{"formula": "WPt4Cu", "sg": "C2/m, no. 12", "xc": "DFT-r2SCAN", "absorption of a small sphere in water (400 to 700 nm) [μm²/μm³]": 11, "absorption of a small sphere in water (700 to 1350 nm) [μm²/μm³]": 3.2}
{"formula": "melt-quenched amorphous 87.2SiO2-6.4Na2O-6.4CaO (mol%)", "xc": "r²SCAN+rVV10", "remark": "a learned potential made the glass", "harmonic heat capacity (500 K) [J/(g K)]": 0.973, "harmonic heat capacity (600 K) [J/(g K)]": 1.03}
{"formula": "LaRhGa4", "sg": "Cmcm, no. 63", "xc": "DFT-r2SCAN", "electrons per atom (filled shells, Ga 4s)": 1.1, "band centre from the Fermi level (filled shells, Ga 4s) [eV]": -6.22, "electrons per atom (filled shells, Ga 4p)": 1.9, "band centre from the Fermi level (filled shells, Ga 4p) [eV]": -3.17}
{"formula": "melt-quenched amorphous Ge31S36Te33", "xc": "r²SCAN+rVV10", "remark": "a learned potential made the glass", "mean Born charge (Ge) [e]": 2.43, "mean Born charge (S) [e]": -1.66, "mean Born charge (Te) [e]": -0.45}
{"formula": "Sr2AgTe3", "sg": "Cmcm, no. 63", "xc": "r²SCAN+rVV10", "colour CIELAB (L*)": 43, "colour CIELAB (a*)": -2, "colour CIELAB (b*)": -15, "colour CIELAB (C*)": 15}
{"formula": "LiSrLuS3", "sg": "C2/m, no. 12", "xc": "DFT-r2SCAN", "electron effective mass [m_e]": 0.42}
{"formula": "pyrite-type RuS2", "case": "substitutional Cl on the S site, in the growth that favours it most", "xc": "r²SCAN with HSE06 band edges", "formation energy with Fermi level at valence band top (charge +1) [eV]": -0.04, "formation energy with Fermi level at valence band top (charge 0) [eV]": 1.39}
{"formula": "gamma-Ni2SiO4", "case": "-1.5% uniaxial strain along [111]", "xc": "MVS", "magnetic moment [μB/atom]": 0.57}
{"formula": "LuPd5As", "sg": "P4/mmm", "xc": "DFT-r2SCAN", "unscreened plasma energy of free electrons [eV]": 3.11, "least unscreened plasma energy over polarisations [eV]": 2.99, "plasmonic quality −ε1/ε2 at 633 nm": 0.07, "sunlight absorbed by an opaque piece [%]": 43, "daylight through a 10 nm film [%]": 19, "width of hyperbolic range [eV]": 0.00}
{"formula": "CdMnSnCl6", "sg": "P-31c", "xc": "r²SCAN+U+rVV10 shifted to the HSE06 gap", "refractive index at long wavelengths": 1.99, "electronic permittivity": 3.97, "refractive index at 589 nm": 2.06, "birefringence at long wavelengths": 0.009, "birefringence at 589 nm": 0.008, "Abbe number": 18}
{"formula": "VO(201) surface", "sg": "C2/m, no. 12", "xc": "DFT-r2SCAN", "work function [eV]": 3.48}
{"formula": "Co2MoAl", "sg": "P4/mmm, no. 123", "xc": "DFT-r2SCAN", "elastic constant (C11) [GPa]": 301, "elastic constant (C12) [GPa]": 45.8, "elastic constant (C13) [GPa]": 142, "elastic constant (C33) [GPa]": 295, "elastic constant (C44) [GPa]": 174, "elastic constant (C66) [GPa]": 115}